Calculated properties

r2SCAN+U run on CuU2Si2O10(OH)2·6H2O [P-1] finished: magnetic moment = 0.03 μB per atom